First-principles data

formula  symmetry  case  theory  result
Ag3TaTe4  P-43m, No. 215  temperature: 300  r2SCAN+rVV10  lattice thermal conductivity along c at 300 K by the Boltzmann equation in r2SCAN 2.17 W/(m K)
Sc2WN4  Fd-3m, No. 227  temperature: 300  DFT-r2SCAN  lattice thermal conductivity along c at 300 K by the Boltzmann equation in r2SCAN 19.15 W/(m K)
Mg2NbO2F3  Pmn2_1, No. 31  temperature: 300  DFT-r2SCAN  lattice thermal conductivity along c at 300 K by the Boltzmann equation in r2SCAN 15.19 W/(m K)
AlSbO4 (aluminum antimonate)  Cmmm, No. 65  temperature: 300  DFT-r2SCAN  lattice thermal conductivity along c at 300 K by the Boltzmann equation in r2SCAN 58.41 W/(m K); ratio of the lattice thermal conductivity to the linear expansion at 300 K in r2SCAN 9.72 MW/m
half-Heusler ZrRuTe  -  temperature: 300  r2SCAN+rVV10  lattice thermal conductivity along c at 300 K by the Boltzmann equation in r2SCAN 19.35 W/(m K)
Na4Ca2MgGe2N6  C2/m, No. 12  temperature: 300  DFT-r2SCAN  lattice thermal conductivity along c at 300 K by the Boltzmann equation in r2SCAN 5.10 W/(m K)
Li2AgTaTe4  P-42m  temperature: 300  DFT-r2SCAN  lattice thermal conductivity along c at 300 K by the Boltzmann equation in r2SCAN 2.89 W/(m K)
Zn2Pt2SnO8  Pnnm, No. 58  temperature: 300  DFT-r2SCAN  lattice thermal conductivity along c at 300 K by the Boltzmann equation in r2SCAN 39.08 W/(m K)
Cu2CdSiTeS3  Pmn2_1, No. 31  temperature: 300  DFT-r2SCAN  lattice thermal conductivity along c at 300 K by the Boltzmann equation in r2SCAN 3.61 W/(m K)
GaSiCN  R3m, No. 160  temperature: 300  DFT-r2SCAN  lattice thermal conductivity along c at 300 K by the Boltzmann equation in r2SCAN 130.16 W/(m K)